Simulation summary

- ilmenite-type MgTiO$_3$, neutral Mg vacancy defect, Mg-rich: r2SCAN meta-GGA change of net moment 0.0 μB